First-principles data

## Ti6InPb (space group Pm-3)
PBEsol results
volume of the unit cell: 140.9 Å³
number of atoms in the cell: 8